compound & symmetry & method & result \\
\hline
MgZrPt$_6$ & P4/mmm & r2SCAN & absorption cross section per unit volume of a small sphere in water from 400 to 700 nm 8.3 μm²/μm³; absorption cross section per unit volume of a small sphere in water from 700 to 1350 nm 3.9 μm²/μm³ \\
NiCoMnF6 & P42nm & r²SCAN+U and HSE06 & highest longitudinal piezoelectric constant e 0.01 C/m²; maximum longitudinal piezoelectric strain coefficient 0.2 pC/N; highest shear-mode piezoelectric charge coefficient 0.4 pC/N; magnitude of the hydrostatic piezoelectric coefficient d$_h$ 0.1 pC/N; highest longitudinal piezoelectric coefficient g 3.5 mV m/N; largest squared electromechanical coupling coefficient for thickness vibration 0.0 % \\